ZnInGaO4 in R3m, Co on In's site, in the growth that favours it most
functional: r2SCAN with HSE06 band edges
defect formation energy at the valence band maximum (q = +3): 0.85 eV
defect formation energy at the valence band maximum (q = +1): -0.03 eV
defect formation energy at the valence band maximum (q = 0): 1.13 eV
defect formation energy at the valence band maximum (q = -1): 3.73 eV

Zn3Te2Se in Cc, Te vacancy, site 4a at 0.39 0.25 0.64, in the growth that favours it most
functional: r2SCAN+rVV10 with HSE06 band edges
remark: further charges may be stable
defect formation energy at the valence band maximum (q = +2): 0.56 eV
defect formation energy at the valence band maximum (q = +1): 1.92 eV
defect formation energy at the valence band maximum (q = 0): 2.33 eV